First-principles data

* TiSnO<sub>4</sub> (Cmmm): r²SCAN unit cell volume 135.0 Å³, number of atoms in the cell 12
* Li<sub>2</sub>NbTaO<sub>6</sub> (R3): GGA-PBE volume of the unit cell (hexagonal axes) 345.0 Å³, number of formula units Z 3